CrTiSbO6 (P42nm, no. 102); r²SCAN+U, with HSE06's ε∞; maximum zone-center phonon frequency with LO-TO splitting: 812 cm^-1